Calculated properties

K2Na(NH2)3 in P42/m by r2SCAN → heat capacity at constant volume (50 K) 48 J/(mol K), heat capacity at constant volume (100 K) 106 J/(mol K), heat capacity at constant volume (200 K) 167 J/(mol K), heat capacity at constant volume (298 K) 194 J/(mol K), heat capacity at constant volume (600 K) 226 J/(mol K), heat capacity at constant volume (1000 K) 247 J/(mol K)
Nb3Pd in Pm-3n by PBEsol → mean linear expansion coefficient α at room temperature 6.617 10⁻⁶/K, mode-averaged Grüneisen parameter at room temperature 1.663, isobaric heat capacity C<sub>p</sub> at room temperature 99.36 J/(mol K), S_298.15 142.76 J/(mol K)
Au<sub>3</sub>Co<sub>2</sub>Ti<sub>3</sub> in P-62m, at a pressure of 2 GPa by PBEsol+DMFT → γ<sub>el</sub> 19.904 mJ/(mol K²)
Co2PdSi2 in P4/mbm by PBEsol+DMFT → γ<sub>el</sub> 8.590 mJ/(mol K²)
Al<sub>3</sub>O<sub>6</sub>V in R-3 by r2SCAN+U, quasi-harmonic to first order, at constant pressure, with the electrons' part, if any → heat capacity at constant pressure at room temperature (r2SCAN+U) 168 J/(mol K)
α-O<sub>7</sub>V<sub>2</sub>Zn<sub>2</sub> by r2SCAN, quasi-harmonic to first order, at constant pressure, with the electrons' part, if any → heat capacity at constant pressure at room temperature (r2SCAN) 205 J/(mol K)
AgP<sub>2</sub> in P2<sub>1</sub>/c by r2SCAN → S<sub>vib</sub> at 50 K 13.5 J/(mol K), S<sub>vib</sub> at 100 K 33.6 J/(mol K), S<sub>vib</sub> at 200 K 66.9 J/(mol K), S<sub>vib</sub> at 298 K 91.5 J/(mol K), S<sub>vib</sub> at 600 K 140.4 J/(mol K), S<sub>vib</sub> at 1000 K 177.6 J/(mol K) [experiment: standard entropy 21 cal/(mol K) (298 K)]
HfPtNi2 in P4/mmm by PBEsol+DMFT → γ<sub>el</sub> 3.632 mJ/(mol K²)
AlRhF6 in R-3 by PBEsol → S_298.15 148.48 J/(mol K), long-wavelength refractive index n<sub>∞</sub> averaged over polarisation directions 1.719
Cr<sub>3</sub>Ni<sub>6</sub>Rh<sub>2</sub> in P-1 by r2SCAN → ΔE<sub>hull</sub> 71 meV/atom, energy of cohesion 4.46 eV atom⁻¹, DOS at E<sub>F</sub> 1.04 per eV per atom, unrenormalised electronic heat capacity coefficient 27.0 mJ/(mol K²), mass per unit volume 9.17 g/cm^3
Y2CoGa3 in Cm, on the lattice of Y2CoSn3 by PBEsol+DMFT → γ<sub>el</sub> 15.888 mJ/(mol K²)
CoFeIn<sub>2</sub>La<sub>6</sub> in I4mm by r2SCAN → ΔE<sub>hull</sub> 121 meV/atom, energy of cohesion 4.01 eV atom⁻¹, DOS at E<sub>F</sub> 0.96 per eV per atom, unrenormalised electronic heat capacity coefficient 22.6 mJ/(mol K²), mass per unit volume 6.63 g/cm^3